Calculated properties

At the DFT (r2SCAN) level, the (112) surface of SrPdIn4 (space group Cmcm) (ending in In over Pd) shows a surface energy of 0.72 J m-2.
According to DFT (r2SCAN), SnGe5S2Te4 (space group Cm) (remark: doubtful) has an effective mass of electrons of 0.23 m₀.
At the DFT (r2SCAN) level, NiLuSi3 (space group Cmmm) shows an imaginary part of the interband dielectric function at 3 eV of 17 and an imaginary part of the interband dielectric function at 5 eV of 12.
At the r2SCAN+rVV10 level, a SnMgP2(0 0 1) slab (space group I-42d) shows a surface energy of 0.98 J m-2.
According to DFT (r2SCAN), BeLa3SbS7 (space group P63) (at 300 kelvin) has an a-axis lattice thermal conductivity of a single 100 nm grain of 0.82 W/(m·K), an intragrain lattice thermal conductivity along b for a grain size of 100 nm of 0.82 W/(m·K) and a phonon thermal conductivity in the c direction inside one 100 nm grain of 1.1 W/(m·K).
According to r2SCAN+SOC, n-type carriers in SnBeN2 (space group Pna21) has a (PF/τ)_max (300 K) of 1.9 ×10¹⁰ W/(m K² s), a (PF/τ)_max (600 K) of 5.2 ×10¹⁰ W/(m K² s) and a (PF/τ)_max (900 K) of 9.3 ×10¹⁰ W/(m K² s).
At the r2SCAN+rVV10 level, UNaSb2S6 (space group R3) shows an electron effective mass in the ab plane of 6.6 m₀ and a me* along c of 13 m₀.
According to r2SCAN with HSE06 band edges, the N-terminated diamond(001)–MoSi2 interface (remark: this method failed its lab check) has a Schottky barrier to the conduction band of 3.24 eV and a Schottky barrier to the valence band of 2.06 eV.
According to DFT (r2SCAN), Cu4CaO3 (space group Pmma) has a D_calc of 6.03 g cm⁻³, an energy relative to competing phases of 48 meV atom⁻¹, a cohesive energy of 4.43 eV per atom and a total density of states (TDOS) at EF of 0.10 per eV per atom.
According to HSE06+SOC, n-type carriers in AuAgBaGeSe4 (space group C2) has a Seebeck coefficient S at T = 600 K and doping concentration 1e+18 cm⁻³ of -491 uV/K, a Seebeck coefficient S at T = 600 K and doping concentration 1e+19 cm⁻³ of -297 uV/K, a Seebeck coefficient S at T = 600 K and doping concentration 1e+20 cm⁻³ of -134 uV/K and a Seebeck coefficient S at T = 600 K and doping concentration 1e+21 cm⁻³ of -70 uV/K.
According to r2SCAN+SOC, holes in ZnCdMg2S4 (space group I-42m) has a (PF/τ)_max (300 K) of 22 ×10¹⁰ W/(m K² s), a (PF/τ)_max (600 K) of 56 ×10¹⁰ W/(m K² s) and a (PF/τ)_max (900 K) of 80 ×10¹⁰ W/(m K² s).
At the r2SCAN+SOC level, Ni14NbTa (space group P4/mmm) shows an orbital magnetic moment of niobium with spins along c of -0.002 μB and an orbital magnetic moment of niobium with spins along the a axis of -0.001 μB.
According to DFT-PBEsol, KCs2OI (space group P4/mmm) has a Voigt–Reuss–Hill shear modulus of 10.49 GPa, a Young's modulus (Voigt–Reuss–Hill average) of 26.37 GPa, a highest Gamma-point phonon wavenumber of the calculated cell of 196.6 cm^-1, a Poisson's ratio from the Hill-averaged bulk and shear moduli of 0.257, a polycrystalline longitudinal elastic wave velocity vl of 2.793 km s⁻¹ and a transverse wave speed cT in a polycrystalline solid of 1.598 km s⁻¹.
At the HSE06+SOC level, ScCuSeS (space group C2/m) shows a σ/τ in the direction of maximum conductivity at zero doping and T = 900 K of 0.00048 ×10¹⁸ per Ω m s, an undoped σ/τ along the second-best conducting axis at 900 K of 0.00040 ×10¹⁸ per Ω m s and an undoped σ/τ along the least conducting axis at 900 K of 0.00021 ×10¹⁸ per Ω m s.
According to DFT (r2SCAN), W2GdCsO8 (space group P-3m1) has an electron occupation of the 5p subshell per cesium atom of 6.0, an occupied Cs 5p band centre relative to the VBM of -5.40 eV, an electron occupation of the 5d subshell per gadolinium atom of 1.1, an occupied Gd 5d band centre relative to the VBM of -2.51 eV, an electron occupation of the 4f subshell per gadolinium atom of 7.1 and an occupied Gd 4f band centre relative to the VBM of -1.60 eV.
At the r2SCAN+rVV10 level, Bi6Ca8Sr (space group R-3) shows an elastic modulus c11 of 57.4 GPa, an elastic modulus c12 of 26.4 GPa, an elastic modulus c13 of 25.2 GPa, an elastic modulus c33 of 30.3 GPa, an elastic modulus c44 of 24.5 GPa and an elastic modulus c14 of 0.0 GPa.
At the DFT (r2SCAN) level, AuCuPd2Mg4 (space group R-3m) shows an elastic modulus c11 of 160 GPa, an elastic modulus c12 of 68.7 GPa, an elastic modulus c13 of 53.7 GPa, an elastic modulus c33 of 174 GPa, an elastic modulus c44 of 29.5 GPa and an elastic modulus c14 of -23.0 GPa.
At the DFT (r2SCAN) level, Ti4AuS8 (space group F-43m) shows an electron occupation of the 5d subshell per gold atom of 9.5, a band center ε_5d − EF of occupied Au states of -4.24 eV, an electron occupation of the 3d subshell per titanium atom of 2.6, a band center ε_3d − EF of occupied Ti states of -3.57 eV, an electron occupation of the 3p subshell per sulfur atom of 4.6 and a band center ε_3p − EF of occupied S states of -3.76 eV.
According to the RPA on the volume (on r2SCAN's orbitals), Ir2W (space group Pnma) has a RPA equilibrium volume of 14.70 A^3/atom.
According to hybrid DFT (HSE06), Mg2Si (space group Fm-3m) ((110) in-plane biaxial strain of +3%) has a minimum optical phonon frequency ω_min at the Γ point (imaginary modes negative) of 235.1 cm^-1.
According to DFT (r2SCAN), ZnMoV2 (space group P4/mmm) has an average Bader volume per V atom of 11.4 Å3, an average Bader volume per Mo atom of 17.9 Å3 and an average Bader volume per Zn atom of 15.9 Å3.
At the SG4 level, In4Sr3BaN4 (space group I4mm) shows an enthalpy of formation of -0.41 eV per atom.
According to HSE12s, substitutional Pt on the Ge site in beta-MoGe2 (space group I4/mmm) (1-in-18 replacement) has an average DOS within approximately ±0.4 eV of the Fermi level of 0.293 states/eV per atom.
At the DFT (r2SCAN) level, Rh4SnAs3 (space group Pm) shows an electron occupation of the 4s subshell per arsenic atom of 1.6, a band center ε_4s − EF of occupied As states of -12.07 eV, an electron occupation of the 4p subshell per arsenic atom of 3.3 and a band center ε_4p − EF of occupied As states of -4.64 eV.
According to r2SCAN+U, BaCrF4 (space group I4/mcm) has a m*_DOS (electrons) of 0.45 m₀, a 300 K effective density of conduction-band states NC of 7.7e+18 cm⁻³, an E(next same-spin CB) − E(lowest CB) of 1.70 eV, an exchange splitting between the conduction band minima of the two spin channels of 0.22 eV, a hole mass of 21 m₀ and a density-of-states mass md* for holes of 17 m₀.
According to DFT (r2SCAN), a free-standing 2D crystal of ScSb3Se4Te2 has a cell parameter a of 4.066 Å, a b of 7.160 Å and a separation of the outermost nuclei along the surface normal of 6.870 Å.
According to r2SCAN+rVV10, Bi4Zr (space group I-42m) has a lightness in the CIE L*a*b* color space of 81, a CIELAB a* (+ red, − green) of 2, a CIELAB b* of 1 and a metric chroma C*ab of 2.
At the DFT (r2SCAN) level, alpha-Ni2ThP2 shows a plasma frequency of 2.68 eV, a root mean square (RMS) electron velocity on the Fermi surface of 3.00 ×10⁵ m/s, a product of electrical resistivity ρ and carrier mean free path λ of 21.9 ×10⁻¹⁶ Ω m², a minimum plasma frequency of 2.32 eV, a maximum plasma frequency of 3.02 eV and a ρ0λ along the best axis of 18.0 ×10⁻¹⁶ Ω m².
According to DFT (r2SCAN), CuTiGeSi (space group P4/nmm) has a volume-specific absorption cross-section σ_abs/V of a small sphere in H₂O (400–700 nm) of 12 μm²/μm³ and a volume-specific absorption cross-section σ_abs/V of a small sphere in H₂O (700–1350 nm) of 4.1 μm²/μm³.
At the DFT (r2SCAN) level, CaSbF5 (space group C2/c) shows an electric field gradient (EFG) Vzz at calcium nuclei of -5.01 ×10²¹ V/m², an EFG asymmetry parameter η at the Ca site of 0.83, a Ca quadrupolar coupling magnitude of 4.95 MHz, a highest nuclear quadrupole resonance frequency of calcium of 0.981 MHz, an electric field gradient (EFG) Vzz at antimony nuclei of -26.0 ×10²¹ V/m² and an EFG asymmetry parameter η at the Sb site of 0.66.
At the DFT (r2SCAN) level, ZnCu2Zr (space group Fm-3m) shows a room-temperature resistivity of 20.0 μΩ-cm.
According to DFT (r2SCAN), a Cu3Au2(0001) slab (space group R-3m) (14.3-Å-thick slab) has an average DOS within approximately ±0.2 eV of the Fermi level of 0.302 states/eV per atom.